## LiMgSn2Ta3WO16 (space group P-421m)
r²SCAN results
cell volume (Z = 2): 553.9 Å³

## defect chalcopyrite ZnGa2Se4
revPBE+D3 results
cell volume (Z = 2): 325.5 Å³

## Na3Sc3VO8 (space group R-3m)
r2SCAN+U results
cell volume (hexagonal axes, 45 atoms): 542.2 Å³

## BaSrCd2F8 (space group Cm)
WC results
cell volume: 377.6 Å³
number of formula units Z: 2
volume per atom: 15.73 Å³

## NiRh2Cu5 (space group Pmmm)
r²SCAN results
cell volume (Z = 1): 96.71 Å³

## MnPd2Ga (space group Fm-3m)
r2SCAN+rVV10 results
cell volume (16 atoms): 230.8 Å³
volume per atom: 14.43 Å³

## Ti2F3I3 (space group Amm2)
LDA results
cell volume: 402.6 Å³
number of atoms in the cell: 16

## Ti2Ru3PtAl2 (space group I-4m2)
r2SCAN+SOC results
cell volume: 223.7 Å³
number of atoms in the cell: 16